DFT results

When the magnesium palladium silicide Mg4Pd7Si6 [Im-3m, cubic] is calculated with r²SCAN, the avg. Bader charge (Mg) is 1.64 e, the avg. Bader charge (Pd) is -1.03 e and the avg. Bader charge (Si) is 0.10 e.
We ran r²SCAN+U on the lithium thallium copper fluoride LiTlCuF6 [C2/c, monoclinic] and found that its avg. Bader charge (Li) is 0.92 e, its avg. Bader charge (Tl) is 1.98 e, its avg. Bader charge (Cu) is 1.47 e and its avg. Bader charge (F) is -0.73 e.